Computed values

r2SCAN+rVV10 run on Na2CdGeS4 (No. 82) finished: electron effective mass in the ab plane = 0.33 m_0, electron m* (∥ c) = 0.34 m_0